orthorhombic YNi2B2 (space group Fddd); PBEsol+DMFT; electronic heat capacity coefficient γ 6.380 mJ/(mol K²)